Simulation summary

| crystal | space group | case | method | remark | result |
|---|---|---|---|---|---|
| InGaZnO4 | P2/m | W on In's site next to a vacancy of In, an ordered alloy | r2SCAN | - | binding energy E_b (positive if bound) for (W_In-Va_In)¹⁻ formed from W_In²⁺ + Va_In³⁻ 2.84 eV |
| 4H-SiC | P6₃mc | Ga_Si-Va_Si | HSE06 | Ga_Si–v_Si(-1) can rearrange into a lower defect; Ga_Si–v_Si can rearrange into a lower defect; v_Si can rearrange into a lower defect | binding energy E_b (positive if bound) for (Ga_Si-Va_Si)¹⁻ formed from Ga_Si¹⁻ + Va_Si⁰ -0.15 eV |
| cubic diamond (C) | - | Ge_C-O_C | HSE06 | - | binding energy E_b (positive if bound) for (Ge_C-O_C)²⁺ formed from Ge_C⁰ + O_C²⁺ 1.95 eV; binding energy E_b (positive if bound) for (Ge_C-O_C)¹⁺ formed from Ge_C⁰ + O_C¹⁺ 2.03 eV; binding energy E_b (positive if bound) for (Ge_C-O_C)⁰ formed from Ge_C⁰ + O_C⁰ 2.02 eV; binding energy E_b (positive if bound) for (Ge_C-O_C)¹⁻ formed from Ge_C⁰ + O_C¹⁻ 2.47 eV; binding energy E_b (positive if bound) for (Ge_C-O_C)²⁻ formed from Ge_C⁰ + O_C²⁻ 3.14 eV |
| monoclinic HfO2 | P21/c | La on Hf's site next to Nb on Hf's site | r2SCAN | - | binding energy E_b (positive if bound) for (La_Hf-Nb_Hf)¹⁺ formed from La_Hf⁰ + Nb_Hf¹⁺ 0.22 eV; binding energy E_b (positive if bound) for (La_Hf-Nb_Hf)⁰ formed from La_Hf¹⁻ + Nb_Hf¹⁺ 0.36 eV; binding energy E_b (positive if bound) for (La_Hf-Nb_Hf)¹⁻ formed from La_Hf¹⁻ + Nb_Hf⁰ 0.15 eV; binding energy E_b (positive if bound) for (La_Hf-Nb_Hf)²⁻ formed from La_Hf¹⁻ + Nb_Hf¹⁻ -0.09 eV |
| zinc-blende GaAs | F-43m | Mg on Ga's site next to O on As's site | r2SCAN | - | binding energy E_b (positive if bound) for (Mg_Ga-O_As)⁰ formed from Mg_Ga¹⁻ + O_As¹⁺ 1.35 eV; binding energy E_b (positive if bound) for (Mg_Ga-O_As)¹⁻ formed from Mg_Ga¹⁻ + O_As⁰ 1.16 eV |
| zinc-blende SiGe | - | Va_Ge-Hᵢ, modeled as an ordered alloy | HSE06 | v_Ge–H_i(-1) can rearrange into a lower defect; v_Ge(0) can rearrange into a lower defect | binding energy E_b (positive if bound) for (Va_Ge-Hᵢ)¹⁻ formed from Va_Ge⁰ + Hᵢ¹⁻ 2.31 eV |
| beta-Ga₂O₃ | - | In_Ga-Va_Ga | HSE06 | In_Ga–v_Ga(+1) can rearrange into a lower defect; In_Ga–v_Ga can rearrange into a lower defect; the host may rearrange around In_Ga–v_Ga(+1); v_Ga(+2) can rearrange into a lower defect; the host may rearrange around v_Ga(+2); v_Ga can rearrange into a lower defect | binding energy E_b (positive if bound) for Fermi level at the host's own trapped hole's level -1.05 eV |
| ZnO | - | Li_Zn-Mg_Zn | HSE06 | a level of Li_Zn(0) may be missing; Li_Zn probably holds its hole too weakly here | binding energy E_b (positive if bound) for (Li_Zn-Mg_Zn)⁰ formed from Li_Zn⁰ + Mg_Zn⁰ 0.00 eV |
| tetragonal HfSiO₄ | I4₁/amd | N_O-Hᵢ | HSE06 | N_O–H_i(-2) is lower with its parts further apart | binding energy E_b (positive if bound) for Fermi energy at the conduction band edge -0.48 eV |
| low quartz (SiO₂) | - | S_O-S_O | HSE06 | - | binding energy E_b (positive if bound) for Fermi energy at mid-gap 0.05 eV; binding energy E_b (positive if bound) for Fermi energy at the conduction band edge 0.05 eV; binding energy E_b (positive if bound) for neutral pair from neutral constituents 0.05 eV |
| bixbyite In₂O₃ | - | Hf_In-W_In | HSE06 | - | binding energy E_b (positive if bound) for Fermi energy at the conduction band edge -0.51 eV; binding energy E_b (positive if bound) for neutral pair from neutral constituents -0.51 eV |
| monoclinic ZrO₂ | P2₁/c | Mg_Zr-Sr_Zr | r2SCAN | - | binding energy E_b (positive if bound) for (Mg_Zr-Sr_Zr)⁴⁻ formed from Mg_Zr²⁻ + Sr_Zr²⁻ -0.50 eV |
| GaN | - | S_N-Nᵢ | HSE06 | - | binding energy E_b (positive if bound) for (S_N-Nᵢ)¹⁺ formed from S_N¹⁺ + Nᵢ⁰ -0.83 eV; binding energy E_b (positive if bound) for (S_N-Nᵢ)⁰ formed from S_N¹⁺ + Nᵢ¹⁻ 0.67 eV |
| β-Si3N4 | P63/m | B on Si's site next to Ge on Si's site | HSE06 | - | binding energy E_b (positive if bound) for (B_Si-Ge_Si)⁰ formed from B_Si⁰ + Ge_Si⁰ 0.16 eV; binding energy E_b (positive if bound) for (B_Si-Ge_Si)¹⁻ formed from B_Si¹⁻ + Ge_Si⁰ 0.12 eV |
| α-Al₂O₃ | R3̄c | La_Al-Cuᵢ | r2SCAN | La_Al–Cu_i(+4) may not be converged | binding energy E_b (positive if bound) for (La_Al-Cuᵢ)⁴⁺ formed from La_Al¹⁺ + Cuᵢ³⁺ -0.46 eV |
| orthorhombic Si₂N₂O | Cmc2₁ | Al_Si-Va_N | PBE0 | Al_Si–v_N can rearrange into a lower defect; v_N(0) can rearrange into a lower defect; v_N can rearrange into a lower defect | binding energy E_b (positive if bound) for (Al_Si-Va_N)¹⁻ formed from Al_Si¹⁻ + Va_N⁰ 0.57 eV |
| c-BAs | - | Va_As-Va_B | HSE06 | v_As–v_B can rearrange into a lower defect; v_As(-1) can rearrange into a lower defect | binding energy E_b (positive if bound) for Fermi energy at the conduction band edge 1.59 eV |
| HfZrO4 | Pc | Mg on Hf's site next to Si on Hf's site, an ordered alloy | r2SCAN | the host may rearrange around Mg_Hf–Si_Hf(+1); a lower state of Mg_Hf–Si_Hf(+1) may be missing; the host may rearrange around Mg_Hf(0) | binding energy E_b (positive if bound) for (Mg_Hf-Si_Hf)¹⁺ formed from Mg_Hf⁰ + Si_Hf¹⁺ 1.57 eV |